DFT results

RuI2 in P-3m1; r2SCAN+rVV10; unit cell volume (Z = 1) 85.14 Å³
Al2VO5 in Cmcm; r2SCAN; cell volume 317.1 Å³; number of formula units Z 4
RbAlTe2 (rubidium aluminum telluride) in #15; r2SCAN+rVV10; unit cell volume 601.6 Å³; number of formula units Z 4; volume per atom 37.60 Å³
Ba3ScAs3 (barium scandium arsenide) in #14; r2SCAN+rVV10; unit-cell volume 972.4 Å³; number of atoms in the cell 28
MgCdTe2 (magnesium cadmium telluride) in #156; PBE; unit cell volume 140.5 Å³; number of formula units Z 1
cubic perovskite SrSiO3; SevenNet-l3i5 (machine-learned potential); volume of the unit cell 50.42 Å³; number of atoms in the cell 5
MgCd2ZnTe4 (magnesium cadmium zinc telluride) in #8; PBE; unit cell volume 546.3 Å³; number of formula units Z 2
SbRh3 in #221; AM05; unit-cell volume (4 atoms) 59.91 Å³